Simulation summary

Within r2SCAN meta-GGA, TbNiGa2 (Cmcm) is found to have an entropy of lattice vibrations at 50 K of 15.2 J/(mol K), an entropy of lattice vibrations at 100 K of 50.4 J/(mol K), an entropy of lattice vibrations at 200 K of 106.4 J/(mol K), an entropy of lattice vibrations at 298 K of 143.6 J/(mol K), an entropy of lattice vibrations at 600 K of 211.6 J/(mol K) and an entropy of lattice vibrations at 1000 K of 262.0 J/(mol K).
V$_3$B$_3$C (Cmcm) was studied in r2SCAN meta-GGA, where its energy above the convex hull equals 21 meV/atom, its cohesive energy E$_c$ equals 6.51 eV/atom, its density of states at the Fermi level equals 0.37 per eV per atom, its band value of the electronic specific heat coefficient equals 6.02 mJ/(mol K²) and its volumetric mass density equals 5.52 g/cm³.
ordered ScMg$_{1.5}$Zn$_{1.5}$ (R3m) was studied in r2SCAN meta-GGA, where its energy above the convex hull equals 23 meV/atom, its cohesive energy E$_c$ equals 2.44 eV/atom, its density of states at the Fermi level equals 0.37 per eV per atom, its band value of the electronic specific heat coefficient equals 3.44 mJ/(mol K²) and its volumetric mass density equals 4.02 g/cm³.
Within PBEsol+DMFT, Nb10SnPb (C2/m) is found to have a Sommerfeld coefficient of 29.26 mJ/(mol K²).
Mn$_2$Ir (Cmcm) was studied in r2SCAN meta-GGA, where its heat capacity at 50 K and constant volume equals 17.4 J/(mol K), its heat capacity at 100 K and constant volume equals 44.7 J/(mol K), its heat capacity at 200 K and constant volume equals 64.8 J/(mol K), its heat capacity at 298 K and constant volume equals 69.9 J/(mol K), its heat capacity at 600 K and constant volume equals 73.5 J/(mol K) and its heat capacity at 1000 K and constant volume equals 74.4 J/(mol K).
Within r2SCAN+rVV10, C$_4$H$_6$ClN$_3$Zn (P2$_1$/c) is found to have a heat capacity at 50 K and constant volume of 39 J/(mol K), a heat capacity at 100 K and constant volume of 81 J/(mol K), a heat capacity at 200 K and constant volume of 129 J/(mol K), a heat capacity at 298 K and constant volume of 160 J/(mol K), a heat capacity at 600 K and constant volume of 240 J/(mol K) and a heat capacity at 1000 K and constant volume of 297 J/(mol K).
Within r2SCAN meta-GGA, Nb$_2$C (P$\bar{3}$m1) is found to have a specific heat capacity at 300 K of 0.305 J/g·K and an electronic contribution to the heat capacity of 0.6 J/(mol K).
Within r2SCAN+rVV10, NTe2O7 (Pnma) is found to have an energy above the convex hull of 185 meV/atom, a cohesive energy E$_c$ of 3.64 eV/atom, a density of states at the Fermi level of 0.21 per eV per atom, a band value of the electronic specific heat coefficient of 4.9 mJ/(mol K²), a volumetric mass density of 4.39 g/cm³ and a heat of formation with spin-orbit effects included of -0.652 eV/atom.
Within PBEsol+DMFT, Co$_5$SnAs$_2$ (Immm) is found to have a Sommerfeld coefficient of 31.024 mJ/(mol K²).
Within r2SCAN+rVV10, BaSeS$_2$ (P$\bar{4}$2$_1$m) is found to have an entropy of lattice vibrations at 50 K of 19.2 J/(mol K), an entropy of lattice vibrations at 100 K of 54.4 J/(mol K), an entropy of lattice vibrations at 200 K of 107.6 J/(mol K), an entropy of lattice vibrations at 298 K of 143.6 J/(mol K), an entropy of lattice vibrations at 600 K of 210.8 J/(mol K) and an entropy of lattice vibrations at 1000 K of 261.2 J/(mol K).
Within PBEsol+DMFT, Sr$_2$Fe$_4$GeP$_3$ (Amm2) ([100]–[010] shear strain: +2.25%) is found to have a Sommerfeld coefficient of 17.74 mJ/(mol K²).
WRu$_3$ (Pm$\bar{3}$m) was studied in r2SCAN meta-GGA, where its energy above the convex hull equals 38 meV/atom, its cohesive energy E$_c$ equals 6.73 eV/atom, its density of states at the Fermi level equals 0.86 per eV per atom, its band value of the electronic specific heat coefficient equals 8.08 mJ/(mol K²), its volumetric mass density equals 14.36 g/cm³ and its heat of formation with spin-orbit effects included equals -0.008 eV/atom.
BaAg$_2$Zn$_3$ (Cmcm) was studied in r2SCAN meta-GGA, where its energy above the convex hull equals 34 meV/atom, its cohesive energy E$_c$ equals 2.23 eV/atom, its density of states at the Fermi level equals 0.46 per eV per atom, its band value of the electronic specific heat coefficient equals 6.54 mJ/(mol K²) and its volumetric mass density equals 7.08 g/cm³.
Within r2SCAN meta-GGA, Ni$_3$Cu$_4$Au$_2$ (C2/m) is found to have an energy above the convex hull of 73 meV/atom, a cohesive energy E$_c$ of 4.00 eV/atom, a density of states at the Fermi level of 0.53 per eV per atom, a band value of the electronic specific heat coefficient of 11.34 mJ/(mol K²), a volumetric mass density of 12.21 g/cm³ and a heat of formation with spin-orbit effects included of 0.027 eV/atom.
Within r2SCAN meta-GGA, RhPt$_3$Si$_4$ (Pm) is found to have an energy above the convex hull of 0.0 meV/atom, a cohesive energy E$_c$ of 5.92 eV/atom, a density of states at the Fermi level of 0.22 per eV per atom, a band value of the electronic specific heat coefficient of 4.16 mJ/(mol K²), a volumetric mass density of 11.31 g/cm³ and a heat of formation with spin-orbit effects included of -0.754 eV/atom.
CaTiVIr$_2$ (I$\bar{4}$m2) was studied in r2SCAN meta-GGA, where its energy above the convex hull equals 39 meV/atom, its cohesive energy E$_c$ equals 5.78 eV/atom, its density of states at the Fermi level equals 0.71 per eV per atom, its band value of the electronic specific heat coefficient equals 8.40 mJ/(mol K²), its volumetric mass density equals 9.30 g/cm³ and its heat of formation with spin-orbit effects included equals -0.645 eV/atom.
Within r2SCAN meta-GGA, Hf$_2$ZnN (P6$_3$/mmc) is found to have an energy above the convex hull of 96 meV/atom, a cohesive energy E$_c$ of 5.79 eV/atom, a density of states at the Fermi level of 0.37 per eV per atom, a band value of the electronic specific heat coefficient of 3.48 mJ/(mol K²), a volumetric mass density of 11.67 g/cm³ and a heat of formation with spin-orbit effects included of -1.039 eV/atom.
Within r2SCAN meta-GGA, La$_3$YRu$_8$P$_8$ (P4/mmm) is found to have an energy above the convex hull of 0.0 meV/atom, a cohesive energy E$_c$ of 5.82 eV/atom, a density of states at the Fermi level of 0.44 per eV per atom, a band value of the electronic specific heat coefficient of 20.8 mJ/(mol K²) and a volumetric mass density of 7.52 g/cm³.
La$_2$CuS$_4$ (P2$_1$/m) was studied in r2SCAN meta-GGA, where its energy above the convex hull equals 19 meV/atom, its cohesive energy E$_c$ equals 5.25 eV/atom, its density of states at the Fermi level equals 0.09 per eV per atom, its band value of the electronic specific heat coefficient equals 1.47 mJ/(mol K²) and its volumetric mass density equals 5.05 g/cm³.
Within r2SCAN meta-GGA, UCuPN (P4/nmm) is found to have an energy above the convex hull of 0.0 meV/atom, a cohesive energy E$_c$ of 5.53 eV/atom, a density of states at the Fermi level of 0.31 per eV per atom, a band value of the electronic specific heat coefficient of 2.92 mJ/(mol K²), a volumetric mass density of 9.98 g/cm³ and a heat of formation with spin-orbit effects included of -1.180 eV/atom.
Within r2SCAN meta-GGA, HfTi$_2$Fe$_9$ (R$\bar{3}$m) is found to have an energy above the convex hull of 35 meV/atom, a cohesive energy E$_c$ of 4.95 eV/atom, a density of states at the Fermi level of 0.37 per eV per atom, a band value of the electronic specific heat coefficient of 10.6 mJ/(mol K²), a volumetric mass density of 8.03 g/cm³ and a heat of formation with spin-orbit effects included of -0.140 eV/atom.
Within r2SCAN meta-GGA, Y2NiAl8 (P4/mmm) is found to have an energy above the convex hull of 34 meV/atom, a cohesive energy E$_c$ of 4.25 eV/atom, a density of states at the Fermi level of 0.26 per eV per atom, a band value of the electronic specific heat coefficient of 6.8 mJ/(mol K²) and a volumetric mass density of 3.82 g/cm³.
Within r2SCAN+rVV10, ordered Ga$_{0.5}$Al$_{0.5}$Sb (P$\bar{4}$m2) is found to have an equilibrium volume at 300 K of 29.01 Å^3/atom, a theoretical density at a temperature of 300 K of 4.87 g/cm³, a static-lattice bulk modulus of 57 GPa, a bulk modulus K at T = 0 K of 56 GPa, a bulk modulus K at T = 300 K of 55 GPa and an isobaric heat capacity at 300 K of 46.6 J/(mol K).
Within PBEsol+DMFT, WAgPtNi (I-4m2) is found to have a Sommerfeld coefficient of 8.564 mJ/(mol K²).